DFT results

CuSiO<sub>3</sub> (Pnma) by r²SCAN+U+rVV10 => unit cell volume (20 atoms) 204.6 Å³
Sc4Rh3Sn (P4/mmm) by r2SCAN => cell volume V 144.2 Å³, number of atoms in the cell 8
Ca<sub>5</sub>Au<sub>2</sub>Zn (I4/mcm) by r2SCAN => unit cell volume (32 atoms) 913.3 Å³
Nb<sub>10</sub>Cr (C2/m) by MACE-MPA-0 (machine-learned potential) => cell volume V (22 atoms) 386.8 Å³
BaPdCuGa (R3m) by PET-OMat-S (machine-learned potential) => cell volume V (hexagonal axes, Z = 3) 288.0 Å³, volume per atom 24.00 Å³
cubic VN by PBE => volume of the unit cell 70.20 Å³, number of atoms in the cell 8, volume per atom 8.775 Å³
VNbO<sub>4</sub> (P2/c) by r2SCAN => cell volume V (12 atoms) 130.4 Å³
Al<sub>3</sub>C<sub>2</sub>N (R-3m) by r2SCAN => unit cell volume (hexagonal axes) 783.4 Å³, number of formula units Z 12
SiSn (Fm-3m) by MACE-MPA-0 (machine-learned potential) => unit cell volume 177.7 Å³, number of formula units Z 4
Ag2Mg2In2TeSe5 (P1) by HSE06 => unit cell volume 344.5 Å³, number of formula units Z 1
ZrTaS4 (Pmc21) by rev-vdW-DF2 => unit cell volume (Z = 2) 251.6 Å³
Au by r2SCAN => cell volume V 70.15 Å³, number of atoms in the cell 4
ScVF<sub>6</sub> (Fm-3m) by PET-OMat-S (machine-learned potential) => unit cell volume (32 atoms) 513.8 Å³
CdAl (Fd-3m) by LDA => volume of the unit cell (Z = 8) 303.0 Å³, volume per atom 18.94 Å³
ordered AlAs<sub>0.75</sub>Sb<sub>0.25</sub> (Cm) by GFN1-xTB (tight binding) => unit cell volume 360.6 Å³, number of atoms in the cell 16, volume per atom 22.54 Å³
Li<sub>3</sub>Zr<sub>2</sub>Ir<sub>4</sub>Te<sub>12</sub> (P2/m) by r²SCAN+D4 => cell volume V (Z = 2) 1018 Å³
AgCuSn (I4/mmm) by PBEsol => cell volume 214.1 Å³, number of atoms in the cell 12
SrGa<sub>2</sub>O<sub>3</sub>Se (P-31c) by r²SCANh => volume of the unit cell (Z = 4) 475.2 Å³
orthoferrite TmFeO<sub>3</sub> by r²SCAN+U => conventional cell volume (20 atoms) 219.2 Å³, volume per atom 10.96 Å³
LuAuSn (F-43m) by PET-OMAD-S (machine-learned potential) => unit cell volume 283.8 Å³, number of atoms in the cell 12
TaW<sub>4</sub>Mo<sub>4</sub> (I4/mmm) by r²SCAN+rVV10 => volume of the unit cell (18 atoms) 285.5 Å³
ScInSe2 (P63/mmc) by PBEsol => cell volume V (8 atoms) 192.9 Å³
Ti8Fe6IrRh (I4/mmm) by PET-OMat-S (machine-learned potential) => conventional cell volume (Z = 2) 431.0 Å³, volume per atom 13.47 Å³
BaSrMgSi<sub>2</sub>O<sub>7</sub> (P2<sub>1</sub>) by r2SCAN => unit cell volume 348.3 Å³, number of formula units Z 2, volume per atom 14.51 Å³